| Formula | Space group | Theory | Remark | Bulk/shear modulus ratio | v_l [km/s] | v_t [km/s] | Debye sound velocity v_D [km/s] | Debye characteristic temperature [K] | κ_L,min [W/mK] |
|---|---|---|---|---|---|---|---|---|---|
| GdH2 | Fm-3m | r2SCAN | metallic, and in good metals electrons carry most of the heat | 1.57 | 4.55 | 2.67 | 2.96 | 382 | 1.0 |